compound  symmetry  method  result
Pb4SnSe5 (lead tin selenide)  R-3m, No. 166  PBEsol  volume of the conventional unit cell (hexagonal axes, 30 atoms) 839.1 Å³
Cu2CoSe3 (copper cobalt selenide)  P-6m2, No. 187  PBE  unit-cell volume (Z = 2) 241.0 Å³
Ga5AlN6 (gallium aluminum nitride)  R3, No. 146  r2SCAN  cell volume V (hexagonal axes) 405.2 Å³; number of formula units Z 3; volume per atom 11.26 Å³
LiZn2GaS4  I-42m  MACE-MPA-0+D3(BJ) (machine-learned potential)  unit cell volume (Z = 2) 312.5 Å³; volume per atom 19.53 Å³
In4GaAsBi4  R3m  r2SCAN  unit cell volume (hexagonal axes, Z = 3) 1055 Å³
GeSiC2  R3m  PET-OMAD-S (machine-learned potential)  cell volume (hexagonal axes) 133.2 Å³; number of atoms in the cell 12; volume per atom 11.10 Å³
Ru3Cu intermetallic  P-6m2, No. 187  PBE  volume of the unit cell (Z = 1) 54.03 Å³
Hf2NbHgB4 (hafnium niobium mercury boride)  R-3m, No. 166  r2SCAN  unit cell volume (hexagonal axes) 298.1 Å³; number of formula units Z 3; volume per atom 12.42 Å³
Sr2Al2S5 (strontium aluminum sulfide)  P41212, No. 92  HSE06  volume of the unit cell 1881 Å³; number of formula units Z 8
P2O5  Fdd2  PBEsol  unit cell volume 721.1 Å³; number of atoms in the cell 56; volume per atom 12.88 Å³
Hg2STe  P3m1, No. 156  PBEsol  volume of the unit cell 119.8 Å³; number of formula units Z 1
CsNaClI  P4/mmm, No. 123  PBEsol  unit cell volume 170.7 Å³; number of formula units Z 1